{"formula": "Sc₄CoRu₃", "sg": "I4/mmm, No. 139", "case": "(116) surface plane", "xc": "r2SCAN", "work function Φ [eV]": 3.77}
{"formula": "AuPb", "sg": "P6₃/mmc, No. 194", "case": "(202̄1) surface plane", "xc": "r2SCAN", "work function Φ [eV]": 3.94}
{"formula": "B20 RhSn", "case": "(110) surface plane", "xc": "r2SCAN", "work function Φ [eV]": 4.65}
{"formula": "TaCo4Ga3", "sg": "I4/mmm", "case": "(100) surface, ending in TaCo4Ga3 over TaCo4Ga3", "xc": "r2SCAN", "work function Φ [eV]": 4.65}
{"formula": "AgCr₂Te₄", "sg": "Fd3̄m, No. 227", "case": "(100) surface plane, Ag termination above 2 Te", "xc": "r2SCAN+rVV10", "work function Φ [eV]": 4.84}
{"formula": "FeNi₂Pt", "sg": "P4/mmm, No. 123", "case": "(212) surface plane", "xc": "r2SCAN", "work function Φ [eV]": 4.67}
{"formula": "Cu₄CdZnSn₂S₈", "sg": "P4̄2m, No. 111", "case": "(102) surface plane, half a plane of S termination above Cu₂CdSnS₄", "xc": "r2SCAN", "work function Φ [eV]": 5.46}
{"formula": "TiTaWAl", "sg": "F-43m", "case": "(110) surface, 4.5 Å film", "xc": "HSE06", "work function Φ [eV]": 4.25}
{"formula": "OsGeSi", "sg": "Cmce, No. 64", "case": "(101) surface plane", "xc": "r2SCAN", "work function Φ [eV]": 4.82}
{"formula": "Ti₂Mn₃Al", "sg": "C2/m, No. 12", "case": "(001) surface plane", "xc": "r2SCAN", "work function Φ [eV]": 3.81}
{"formula": "PaPd₂Sn", "sg": "Fm3̄m, No. 225", "case": "(331) surface plane", "xc": "r2SCAN", "work function Φ [eV]": 3.89}
{"formula": "TaFeRu₂", "sg": "Fm3̄m, No. 225", "case": "(100) surface plane, 2 Ru termination above TaFe", "xc": "r2SCAN", "work function Φ [eV]": 4.08}
{"formula": "SnBi", "sg": "I4̄m2, No. 119", "case": "(100) surface plane", "xc": "RPBE", "work function Φ [eV]": 4.01}
{"formula": "Ru2Al3", "sg": "I4/mmm", "case": "(001) surface, ending in Al over Ru", "xc": "r2SCAN", "work function Φ [eV]": 3.28}
{"formula": "TiAl3", "sg": "I4/mmm", "case": "(101) surface, ending in Al over Al, Ti, Al, Al, Al and Ti", "xc": "r2SCAN", "work function Φ [eV]": 4.30}
{"formula": "Mo₂B (dimolybdenum boride)", "sg": "Fddd, No. 70", "case": "(111) surface plane", "xc": "r2SCAN", "work function Φ [eV]": 3.98}
{"formula": "La₂Pd₃ZnSn₄", "sg": "P4̄m2, No. 115", "case": "(100) surface plane, LaPdZnSn₂ termination above LaPd₂Sn₂", "xc": "r2SCAN", "work function Φ [eV]": 4.07}
{"formula": "Nb9PdAs7", "sg": "P-6", "case": "(10-10) surface, ending in As (out of NbAs) over As", "xc": "r2SCAN", "work function Φ [eV]": 4.56}
{"formula": "FeCo₃Ni₂", "sg": "C2/m, No. 12", "case": "(110) surface plane, 9.6 Å slab", "xc": "r2SCAN", "work function Φ [eV]": 4.49}
{"formula": "ScNi₄Si", "sg": "Cmmm, No. 65", "case": "(131) surface plane, without spin polarization", "xc": "r2SCAN", "work function Φ [eV]": 4.44}
{"formula": "C14 HfFe₂", "case": "(112̄2) surface plane", "xc": "r2SCAN", "work function Φ [eV]": 3.97}
{"formula": "AuRuTe₄", "sg": "P2/m, No. 10", "case": "(001) surface plane, half a plane of Au termination above Te", "xc": "r2SCAN+rVV10", "work function Φ [eV]": 5.08}
{"formula": "FeGa₅", "sg": "I4/mcm, No. 140", "case": "(110) surface plane, Ga termination above FeGa", "xc": "r2SCAN", "work function Φ [eV]": 4.24}
{"formula": "CaB₄ (calcium tetraboride)", "sg": "P4/mbm, No. 127", "case": "(001) surface plane, B termination above 6 B", "xc": "r2SCAN", "work function Φ [eV]": 4.79}